Computed values

Formula, Space group, Functional, Linear specific heat coefficient [mJ/(mol K²)]
LaLi2Sb, "Fm-3m, #225", PBEsol with the coupling to phonons, 6.47
A15 Mo3Si, "Pm-3n, #223", PBEsol with the coupling to phonons, 5.87
AuSr2Ba, "R-3m, #166", PBEsol with the coupling to phonons, 15.67
Tc3Ti, "P4/mmm, #123", PBEsol with the coupling to phonons, 12.90
Ba3Au2, P4/mbm, PBEsol with the coupling to phonons, 6.52
Be2Cu, "Fd-3m, #227", PBEsol with the coupling to phonons, 1.20
Tl2Pd3Ba, "P6mm, #183", PBEsol with the coupling to phonons, 4.75
Al3Sc3Ge2Si, "P-62m, #189", PBEsol with the coupling to phonons, 10.39
Ga2PtLi, "Fm-3m, #225", PBEsol with the coupling to phonons, 2.94
YbAg, Pm-3m, PBEsol with the coupling to phonons, 5.35
RhTe2, "Pnnm, #58", PBEsol with the coupling to phonons, 9.45
LiPdBe2, Fm-3m, PBEsol with the coupling to phonons, 4.79
Ti2SiC, "P6_3/mmc, #194", PBEsol with the coupling to phonons, 4.60
BiPtLi, "F-43m, #216", PBEsol with the coupling to phonons, 5.44
NbS, "P-6m2, #187", PBEsol with the coupling to phonons, 7.59
Zn2LuLa, "Fm-3m, #225", PBEsol with the coupling to phonons, 24.29
RaPdAs2, Cmcm, PBEsol with the coupling to phonons, 4.12
AuRa3, "P-3m1, #164", PBEsol with the coupling to phonons, 14.72
Be4CuPt, "F-43m, #216", PBEsol with the coupling to phonons, 4.25
InRuLu2, "P4/mmm, #123", PBEsol with the coupling to phonons, 4.28
Ir2MgSc, "Fm-3m, #225", PBEsol with the coupling to phonons, 4.79
Pd2YCa, "Fm-3m, #225", PBEsol with the coupling to phonons, 5.77
Pb2Hg, "I4/mmm, #139", PBEsol with the coupling to phonons, 6.03
CoMg2H6, "Fm-3m, #225", PBEsol with the coupling to phonons, 8.00
Bi2CuZr6, "P-62m, #189", PBEsol with the coupling to phonons, 25.58
Au2Ba2GeSi, "P-6m2, #187", PBEsol with the coupling to phonons, 20.49
BaCdGe, P-6m2, PBEsol with the coupling to phonons, 5.28
ScLiSiAs, "P4/nmm, #129", PBEsol with the coupling to phonons, 7.76
AgNb5Hf2, "P4/mmm, #123", PBEsol with the coupling to phonons, 36.19
Li2Rh, P6/mmm, PBEsol with the coupling to phonons, 3.31
famatinite-type Cu3AsSe4, -, PBEsol with the coupling to phonons, 7.23
In2Ni3Se2 shandite, -, PBEsol with the coupling to phonons, 14.58